Calculated properties

Bi<sub>4</sub>(P<sub>2</sub>S<sub>6</sub>)<sub>3</sub> in P2<sub>1</sub>/c was studied in r2SCAN shifted to the HSE06 gap + SOC, where its refractive index at 589 nm (nearly perpendicular to the ab plane) equals 3.06, its refractive index at 589 nm (along b) equals 3.30 and its refractive index at 589 nm (at 3° from a) equals 3.37.

Within r2SCAN+U, K<sub>3</sub>LiCr<sub>2</sub>Cl<sub>9</sub> in P-3m1 is found to have a nearest neighbours (Cr–Cl) of 2.37 Å, a nearest neighbours (Li–Cl) of 2.53 Å and a nearest neighbours (K–Cl) of 3.41 Å.

Within r2SCAN+rVV10 with HSE06 band edges, a missing S atom in Janus SnSeS in P3m1 (remark: further charges may be stable) is found to have a zero phonon line (hole capture at charge +1) of 0.82 eV, a relaxation energy (hole capture at charge +1) of 0.52 eV, a mean phonon energy (hole capture at charge +1) of 19 meV, a lower bound on the Huang Rhys factor (hole capture at charge +1) of 27.7 and a classical barrier to nonradiative capture (hole capture at charge +1) of 0.04 eV.

Within r2SCAN + SOC, Sr<sub>2</sub>SeS in R-3m is found to have a valence split off energy of 0.28 eV, a valence spin splitting of 0.00 meV, a valence spin splitting coefficient α of 0.00 eV Å, a conduction spin splitting of 0.00 meV and a conduction spin splitting coefficient α of 0.00 eV Å.

Within DFT (r2SCAN), Ta2SiC3 in P-3m1 is found to have a bulk modulus of 262 GPa.

Within DFT (r2SCAN), the (100) facet of Gd<sub>4</sub>MgRh in F-43m (top layer 2 Rh, then 2 Gd) is found to have a work function of 3.24 eV.

InNbO3 in R-3 was studied in r2SCAN+rVV10, where its highest phonon frequency equals 768 cm-1, its highest longitudinal phonon frequency at gamma equals 768 cm-1, its mean phonon frequency equals 314 cm-1, its Debye temperature of the mean phonon frequency equals 602 K, its widest phonon gap equals 13 cm-1 and its zero point energy equals 58.3 meV/atom.

Within r2SCAN+rVV10, Y<sub>5</sub>Ru<sub>4</sub>Te<sub>5</sub> in P4/n is found to have a formation energy of -0.86 eV per atom.

Within hybrid DFT (HSE06), Ce<sub>5</sub>ThN<sub>6</sub> in C2/m is found to have a sizes of the largest moments within atomic spheres (Ce) of 0.90 μB.

CrB<sub>6</sub>H<sub>16</sub> in P-1 was studied in r2SCAN+rVV10, where its isochoric specific heat at 298 K equals 1.53 J/(g K).

Within DFT (r2SCAN), TaFe<sub>6</sub>Al<sub>5</sub> in P2/m is found to have a volume of 12.6 Å³ per atom.

Within rVV10, C<sub>2</sub>H<sub>3</sub>AgClN in P2<sub>1</sub>/m is found to have a volume of 13.5 Å³ per atom.

ZnAs<sub>2</sub>O<sub>4</sub> in P2<sub>1</sub>/c was studied in r2SCAN+rVV10, where its mean Bader basin volume (Zn) equals 10.9 Å³, its mean Bader basin volume (As) equals 16.0 Å³ and its mean Bader basin volume (O) equals 14.0 Å³.

A two-dimensional crystal of PbFI (+1% uniaxial strain in its plane, at right angles to a shortest lattice vector) was studied in DFT (PBEsol), where its electron affinity equals 4.28 eV.

Holes in CuAu-ordered InGaP2 in P-4m2 was studied in r2SCAN + SOC, where its Seebeck coefficient at 300 K (doping 1e+18 per cm³) equals 466 μV/K, its Seebeck coefficient at 300 K (doping 1e+19 per cm³) equals 278 μV/K, its Seebeck coefficient at 300 K (doping 1e+20 per cm³) equals 124 μV/K and its Seebeck coefficient at 300 K (doping 1e+21 per cm³) equals 46 μV/K.

Mg<sub>5</sub>NpN<sub>5</sub> in C2/m was studied in DFT (r2SCAN), where its distance to the next valence band of its spin equals 1.19 eV.

Ba<sub>2</sub>SrW<sub>2</sub>O<sub>9</sub> in R-3m was studied in DFT (PBEsol), where its lowest optical phonon at the zone centre (negative if imaginary) equals 17.15 cm⁻¹, its mean electronic relative permittivity equals 4.937, its long-wavelength refractive index (mean over directions) equals 2.222 and its birefringence (extraordinary less ordinary index) equals -0.139.

Sc<sub>2</sub>VRu<sub>5</sub>B<sub>2</sub> in P4/mbm was studied in DFT (r2SCAN), where its plasma frequency equals 3.80 eV, its rms Fermi velocity equals 3.40 ×10⁵ m/s, its resistivity times mean free path equals 12.9 ×10⁻¹⁶ Ω m², its lowest plasma frequency equals 2.65 eV, its highest plasma frequency equals 5.41 eV and its resistivity times mean free path along best axis equals 6.84 ×10⁻¹⁶ Ω m².

C on P's site in BeZnSi2P4 in I-4 was studied in r2SCAN with HSE06 band edges, where its transition level above valence band (0/-1) equals 0.07 eV and its transition level below conduction band (0/-1) equals 1.90 eV.

The (010) facet of orthorhombic CsCaI<sub>3</sub> in Pnma (top layer I, then Ca, from the bulk band edges) was studied in hybrid DFT (HSE06), where its surface ionization energy equals 6.78 eV.

Within r2SCAN+rVV10, C<sub>2</sub>H<sub>4</sub>F<sub>7</sub>OSb in P2<sub>1</sub>/c is found to have a theoretical band gap of 6.03 eV.

Within DFT (r2SCAN), CaMgSi in Pnma is found to have a shear modulus of 44 GPa and a Young's modulus of 104 GPa.

Within PBE0, a defect pair of a P dopant on a Si site and a Si antisite on the N site in beta-Si<sub>3</sub>N<sub>4</sub> (remark: P_Si–Si_N(-2) can rearrange into a lower defect; P_Si–Si_N can rearrange into a lower defect) is found to have a binding energy (positive if they attract) (P_Si(-1) + Si_N(-1) → P_Si–Si_N(-2)) of 3.41 eV.

Within hybrid DFT (HSE06), Ca<sub>2</sub>Ta<sub>2</sub>O<sub>7</sub> in Fd-3m (at 5 GPa) is found to have a theoretical smallest direct gap of 3.805 eV.

Within r2SCAN+rVV10, Cs<sub>2</sub>Ni<sub>3</sub>S<sub>4</sub> in P6<sub>3</sub>/mmc (at 600 K) is found to have a median free path (heat carriers) of 12 nm, a median speed (heat carriers) of 2.1 km/s and a median lifetime (heat carriers) of 5.1 ps.

Ca2MgTeO6 in C2/m was studied in DFT (PBEsol), where its mean electronic relative permittivity equals 3.768 and its long-wavelength refractive index (mean over directions) equals 1.941.

CaHf(BO<sub>3</sub>)<sub>2</sub> in R-3 was studied in DFT (r2SCAN), where its nearest neighbours (B–O) equals 1.38 Å, its nearest neighbours (Hf–O) equals 2.08 Å and its nearest neighbours (Ca–O) equals 2.40 Å.

HfP2S6 in R3 was studied in r2SCAN+rVV10, where its vibrational free energy (50 K) equals 50 meV/atom, its vibrational free energy (100 K) equals 47 meV/atom, its vibrational free energy (200 K) equals 33 meV/atom, its vibrational free energy (298 K) equals 10 meV/atom, its vibrational free energy (600 K) equals -99 meV/atom and its vibrational free energy (1000 K) equals -301 meV/atom.

CaGa<sub>4</sub>O<sub>7</sub> in Pmn2<sub>1</sub> was studied in DFT (r2SCAN), where its formation energy equals -2.20 eV per atom.

Within r2SCAN+rVV10, Mo(110) on Al2O3(100) (β-gallia structure) is found to have a spacing of 2.40 Å.

Within r2SCAN+rVV10, the (0001) facet of MgHfSe<sub>3</sub> in R-3 is found to have a surface ionization energy of 6.43 eV.

Y<sub>4</sub>N<sub>2</sub>Te<sub>3</sub> in Pnna was studied in r2SCAN+rVV10, where its hole mass (along b) equals 0.19 m_e, its hole mass (along c) equals 1.2 m_e and its hole mass (along a) equals 3.1 m_e.